- Al34N36H6 (Cm, #8): r²SCAN cell volume V (152 atoms) 1512 Å³, volume per atom 9.950 Å³
- Hf4Fe4Ge7 (I4/mmm, #139): PBE volume of the conventional unit cell (60 atoms) 917.4 Å³, volume per atom 15.29 Å³
- In3FeZr2 (P6_3/mmc, #194): SOGGA11 (remark: not the ground state) unit cell volume 256.7 Å³, number of formula units Z 2
- TiHf2Se4Te2 (P3m1, #156): r²SCAN+D3(BJ)-ATM+SOC unit-cell volume 236.1 Å³, number of formula units Z 1, volume per atom 26.24 Å³
- Au2Ag (Immm): LDA cell volume (Z = 2) 99.46 Å³
- CaBaSbF (P4/nmm, #129): SevenNet-l3i5+D3(BJ) (machine-learned potential) (remark: doubtful: it relaxed to a cell whose proportions differ from the given one's by over 8%) unit cell volume 238.1 Å³, number of atoms in the cell 8
- Zn2SnPbTe4 (P3m1, #156): LDA cell volume V (8 atoms) 265.4 Å³
- BiTe (F-43m): PBEsol unit cell volume (8 atoms) 359.4 Å³, volume per atom 44.93 Å³